Compound	Space group	Theory	Volume [Å³ per atom]
KHg₁₂	Im3̄, no. 204	DFT-r2SCAN	29